First-principles data

Within r²SCAN, the (101) facet of T′-La$_{2}$PdO$_{4}$ (space group I4/mmm, No. 139) (a half layer of PdO termination above O) is found to have a surface energy of 1.02 J/m².